vacancy-ordered double perovskite Cs₂PtBr₆; DFT-LDA; unit cell volume (Z = 4) 1085 Å³
In₂AlAs₂Sb (space group Imm2); DFT-LDA; unit cell volume (Z = 2) 332.9 Å³
Zr₃TiN (space group Pm3̄m); r²SCAN; cell volume 91.04 Å³; number of formula units Z 1
InVO₄ (space group Cmcm); GGA-PBEsol; volume of the conventional unit cell (Z = 4) 326.4 Å³
Ti₂MoPd (space group Fm3̄m); r²SCAN; unit-cell volume 246.7 Å³; number of atoms in the cell 16
HfTa₂Si (space group Cmcm); r²SCAN; unit cell volume (16 atoms) 285.8 Å³; volume per atom 17.86 Å³
Rb₂Cd₂SSe₂ (space group C2/m); GGA-PBEsol; cell volume V (14 atoms) 428.1 Å³; volume per atom 30.58 Å³
HfAlC₂ (space group R3̄m); SevenNet-0 (machine-learned potential); unit cell volume (hexagonal axes) 133.3 Å³; number of atoms in the cell 12; volume per atom 11.11 Å³
MgGeO₃ (space group P2₁/m); rev-vdW-DF2; volume of the conventional unit cell 122.5 Å³; number of atoms in the cell 10; volume per atom 12.25 Å³
MnCuGe (space group F-43m); r²SCAN; unit cell volume (12 atoms) 195.2 Å³
Pd₅Cu₂Au₅ (space group C2/m); r²SCAN; cell volume 370.6 Å³; number of atoms in the cell 24
Ca2Au2Cu (space group Immm); MACE-MPA-0 (machine-learned potential); cell volume V (10 atoms) 229.0 Å³; volume per atom 22.90 Å³